{"formula": "orthorhombic Mg2HfNi", "sg": "Cmcm, orthorhombic", "xc": "r2SCAN meta-GGA", "unit cell volume [Å³]": 306.9, "number of atoms in the cell": 16}
{"formula": "trigonal Hf2N2Se", "sg": "P-3m1, trigonal", "xc": "DFT (PBEsol)", "unit cell volume [Å³]": 73.04, "number of atoms in the cell": 5}
{"formula": "monoclinic HfNb6Mo2", "sg": "C2/m, monoclinic", "xc": "r2SCAN meta-GGA", "cell volume V [Å³]": 320.8, "number of formula units Z": 2}
{"formula": "W5Nb3", "sg": "Pm", "xc": "r2SCAN meta-GGA", "unit cell volume [Å³]": 135.2, "number of formula units Z": 1}